First-principles data

ZnWN2 (P63/mmc, hexagonal); r²SCAN shifted to the HSE06 gap; refractive index at 589 nm (across c) 3.88; refractive index at 589 nm (along c) 3.09
yttrium chromate(V) (YCrO4) (P21/c, monoclinic); r²SCAN+U; hole mass (at 4° from a) 2.1 m_e; hole mass (along b) 4.1 m_e; hole mass (at 4° from the normal to the ab plane) 11 m_e
SiO2(amorphous)/HfO2(largely crystalline) with a layer of 75% Al–25% Pb mixed oxide; r2SCAN (remark: a learned potential made the glass); threshold shift -0.208 V; added thickness 2.216 Å; energy per cation from its crystalline oxide 0.149 eV
C12H8O3S (P-1, triclinic); r²SCAN+rVV10 shifted to the HSE06 gap; refractive index at long wavelengths 1.85; electronic permittivity 3.42; refractive index at 589 nm 1.91; birefringence at long wavelengths 0.443; birefringence at 589 nm 0.509; Abbe number 19